Calculated properties

## SnAg$_{2}$SrSi (space group I4mm, no. 107)
r2SCAN results
colour CIELAB (L*): 70
colour CIELAB (a*): -2
colour CIELAB (b*): -5
colour CIELAB (C*): 5

## ZnPd$_{3}$Hf$_{8}$ (space group P4/mmm, no. 123)
r2SCAN results
colour CIELAB (L*): 78
colour CIELAB (a*): 5
colour CIELAB (b*): -1
colour CIELAB (C*): 5

## AuRu$_{2}$Y$_{4}$ (space group R$\bar{3}$m, no. 166)
r2SCAN results
colour CIELAB (L*): 79
colour CIELAB (a*): 2
colour CIELAB (b*): 6
colour CIELAB (C*): 6

## GaIn$_{3}$Pd$_{4}$ (space group P4/mmm, no. 123)
r2SCAN results
colour CIELAB (L*): 75
colour CIELAB (a*): 2
colour CIELAB (b*): 5
colour CIELAB (C*): 5

## Zn$_{2}$MgCe (space group Fm$\bar{3}$m, no. 225)
r2SCAN results
colour CIELAB (L*): 79
colour CIELAB (a*): 5
colour CIELAB (b*): 11
colour CIELAB (C*): 12

## Zn$_{2}$Cu$_{3}$Nb (space group P4/mmm, no. 123)
r2SCAN results
colour CIELAB (L*): 73
colour CIELAB (a*): 16
colour CIELAB (b*): -3
colour CIELAB (C*): 16

## SrIn4Ga3 (space group P4/mmm)
r2SCAN results
colour CIELAB (L*): 85
colour CIELAB (a*): -1
colour CIELAB (b*): -3
colour CIELAB (C*): 3

## Rh$_{2}$Hf (space group Pnma, no. 62)
r2SCAN results
colour CIELAB (L*): 78
colour CIELAB (a*): 0.00
colour CIELAB (b*): 4
colour CIELAB (C*): 4